Q: What does DFT (PBEsol) give for BaCa3Zr2Ti2O12 [R3m]?
A: The cell volume V (hexagonal axes) is 778.3 Å³, the number of formula units Z is 3 and the volume per atom is 12.97 Å³.

Task: estimate the r2SCAN+U result for CuZnVO4 [R-3].
Answer: cell volume V (hexagonal axes) 1688 Å³ and number of formula units Z 18

Q: What does BEEF-vdW give for IrCu2 [P-3m1]?
A: The cell volume V (Z = 1) is 39.89 Å³.

Task: estimate the HSE06+D3 result for HfTi2S3Se3 [Cm].
Answer: cell volume V 394.1 Å³, number of atoms in the cell 18 and volume per atom 21.89 Å³

Q: What does DFT (PBE) give for rock-salt zirconium nitride?
A: The cell volume V is 96.85 Å³ and the number of formula units Z is 4.

Task: estimate the r2SCAN+rVV10 result for SbBO3 [R3m].
Answer: cell volume V (hexagonal axes) 188.6 Å³ and number of formula units Z 3

Q: What does r2SCAN meta-GGA give for Cr2MoVN4 [P3m1]?
A: The cell volume V (8 atoms) is 69.44 Å³.

Q: What does DFT (PBE) give for LuNbO4 [Cmcm]?
A: The cell volume V is 386.6 Å³ and the number of formula units Z is 4.

Q: What does r2SCAN meta-GGA give for LuAP [Cmcm]?
A: The cell volume V is 197.0 Å³ and the number of atoms in the cell is 20.

Q: What does rVV10 give for PbP [R3m]?
A: The cell volume V (hexagonal axes) is 356.1 Å³ and the number of formula units Z is 6.

Q: What does r2SCAN+rVV10 give for Ag3ScSb2S6 [R-3]?
A: The cell volume V (hexagonal axes) is 898.2 Å³ and the number of atoms in the cell is 36.

Q: What does r2SCAN meta-GGA give for Ta2Sn [I4/mmm]?
A: The cell volume V (6 atoms) is 113.8 Å³.